DFT results

Q: What does r2SCAN meta-GGA give for In$_3$Pd$_2$PtZr$_3$ (P$\bar{6}$2m)?
A: The Drude plasma energy ħΩ_p is 2.54 eV, the root-mean-square Fermi velocity is 3.92 ×10⁵ m/s, the ρ$_{0λ}$ product is 30.4 ×10⁻¹⁶ Ω m², the minimum plasma energy ħω_p is 0.67 eV, the highest plasma frequency ω$_p$ in any direction is 4.29 eV and the ρλ product along the best axis is 10.6 ×10⁻¹⁶ Ω m².

Task: estimate the r2SCAN meta-GGA result for In$_5$Ru$_2$Y$_4$ (P2/m).
Answer: Drude plasma energy ħΩ_p 3.73 eV, root-mean-square Fermi velocity 4.44 ×10⁵ m/s, ρ$_{0λ}$ product 17.4 ×10⁻¹⁶ Ω m², minimum plasma energy ħω_p 2.78 eV, highest plasma frequency ω$_p$ in any direction 4.86 eV and ρλ product along the best axis 10.8 ×10⁻¹⁶ Ω m²